NaCl-type ZnSe by PBEsol → cell volume 146.9 Å³, number of formula units Z 4
CaLaPd2As2 (P-3m1) by MS-PBEl → unit cell volume 132.2 Å³, number of formula units Z 1
GaAl2As3 (I-4m2) by LDA → volume of the conventional unit cell 268.4 Å³, number of atoms in the cell 12, volume per atom 22.37 Å³
Ga6Sr4O12S (I-43m) by SevenNet-l3i5 (machine-learned potential) → unit-cell volume (Z = 2) 876.3 Å³
FeZr6Sb2 (P-62m) by PBEsol → cell volume 185.0 Å³, number of atoms in the cell 9
ScLa (P4/mmm) by r2SCAN → volume of the unit cell 61.62 Å³, number of atoms in the cell 2
CaPd2O2(SeO4) (P-1) by r2SCAN → cell volume V 1080 Å³, number of formula units Z 8, volume per atom 13.50 Å³
Co2RhMo (P3m1) by SevenNet-0 (machine-learned potential) → conventional cell volume 52.23 Å³, number of atoms in the cell 4
Pb4SnSeTe4 (I4/mmm) by PET-MAD-S 1.6 (machine-learned potential) → volume of the conventional unit cell (Z = 2) 674.2 Å³
CoB (Pnma) by LDA → conventional cell volume (8 atoms) 58.94 Å³
AlBS3 (P61) by HSEsol → volume of the unit cell 505.5 Å³, number of atoms in the cell 30
Sr3V4O9 (C2) by PBE+U → cell volume V (Z = 2) 414.4 Å³
Nb4PdCo2Te12 (C2/m) by r²SCAN+rVV10 → unit-cell volume (Z = 2) 990.3 Å³
Pd2BaLi6 (P6/mmm) by r2SCAN → conventional cell volume (Z = 1) 178.3 Å³
InNiPtMg (F-43m) by LDA → volume of the conventional unit cell 238.8 Å³, number of formula units Z 4
AlScN2 (P-4m2) by AM05 → volume of the unit cell 49.26 Å³, number of formula units Z 1
TiHf3Ge2 (Fmm2) by OFR2 → unit cell volume 435.4 Å³, number of formula units Z 4
Ge4H6Cl10Si4 (P-1) by r²SCAN+D3(BJ) → cell volume 548.8 Å³, number of atoms in the cell 24, volume per atom 22.87 Å³
ScSbO3 (R3m) by HSE06 → unit cell volume (hexagonal axes, Z = 3) 222.0 Å³
Al2LaBO6 (R32) by MACE-MPA-0 (machine-learned potential) → cell volume (hexagonal axes, Z = 3) 309.7 Å³
SnGa (I-4m2) by r2SCAN → cell volume V (Z = 2) 92.44 Å³
LiSbSe2 (Cmme) by PET-OMat-S (machine-learned potential) → cell volume 751.5 Å³, number of formula units Z 8
ScCo2AlC (Cmcm) by r2SCAN → unit cell volume 250.6 Å³, number of atoms in the cell 20, volume per atom 12.53 Å³
CuPt2As (Fm-3m) by LDA → unit cell volume (Z = 4) 226.2 Å³